Calculated properties

MnFeC2O6 in R-3; GGA-PBE; unit cell volume (hexagonal axes) 307.9 Å³; number of formula units Z 3; volume per atom 10.26 Å³